Computed values

crystal; space group; method; result
Y3BSe6; Cmc21; r²SCAN+rVV10; "electron occupation of the 4d subshell per yttrium atom 1.8; electron occupation of the 2p subshell per boron atom 2.3; electron occupation of the 4p subshell per selenium atom 4.6; occupied Se 4p band center relative to the valence band maximum -2.19 eV"
Cr6B; Pmmm, no. 47; r2SCAN; "maximum magnetic moment on an individual atom 2.48 μ_B; saturation magnetisation μ_0M_s 0.08 T; spin polarization ratio at the Fermi energy (absolute value) 20 %"
Au4BiSb; F-43m; r2SCAN; "electron occupation of the 5d subshell per gold atom 9.7; centroid of the occupied Au 5d PDOS (E_F = 0) -4.33 eV; electron occupation of the 6s subshell per bismuth atom 2.0; centroid of the occupied Bi 6s PDOS (E_F = 0) -10.98 eV; electron occupation of the 6p subshell per bismuth atom 3.0; centroid of the occupied Bi 6p PDOS (E_F = 0) -3.46 eV"
HfSbSe4; C2/m; r²SCAN+rVV10; "ħω_p (intraband, unscreened) 2.76 eV; smallest eigenvalue of the unscreened plasma frequency tensor 1.30 eV; energy of the lowest-lying plasmon 18.77 eV; threshold photon energy ħω_ib for interband absorption 0.66 eV; percentage of solar radiation absorbed by an opaque slab 68 %; visible light transmittance of a 10 nm film 46 %"